Formula & Space group & Functional & Result \\
\hline
InVTe$_2$O$_8$ & P2$_1$/c & r²SCAN+rVV10 & stiffness coefficient c$_{46}$ -2.6 GPa \\
Ca$_2$ZrVO$_6$ & C2/m & r²SCAN+U & stiffness coefficient c$_{44}$ 85.1 GPa; stiffness coefficient c$_{55}$ 110 GPa; stiffness coefficient c$_{66}$ 66.7 GPa; stiffness coefficient c$_{15}$ 19.8 GPa; stiffness coefficient c$_{25}$ -18.3 GPa; stiffness coefficient c$_{35}$ -19.4 GPa \\